Simulation summary

SnVTe<sub>4</sub> (C2/m); r2SCAN+rVV10; band centre from the Fermi level (filled shells, Te 5s): -10.86 eV; electrons per atom (filled shells, Te 5p): 4.3; band centre from the Fermi level (filled shells, Te 5p): -2.37 eV
La<sub>6</sub>GeP<sub>2</sub>S<sub>3</sub> (C2/m); r2SCAN+rVV10; band centre from the Fermi level (filled shells, Ge 4p): -1.23 eV; electrons per atom (filled shells, P 3p): 3.8; band centre from the Fermi level (filled shells, P 3p): -2.49 eV; electrons per atom (filled shells, S 3p): 4.6; band centre from the Fermi level (filled shells, S 3p): -4.26 eV
Y<sub>6</sub>GeS<sub>4</sub> (Cmcm); r²SCAN; band centre from the Fermi level (filled shells, S 3p): -5.44 eV
La4BiPS2 (P2/m); r2SCAN+rVV10; band centre from the Fermi level (filled shells, Bi 6p): -2.15 eV; electrons per atom (filled shells, P 3p): 3.8; band centre from the Fermi level (filled shells, P 3p): -2.52 eV; electrons per atom (filled shells, S 3p): 4.6; band centre from the Fermi level (filled shells, S 3p): -4.38 eV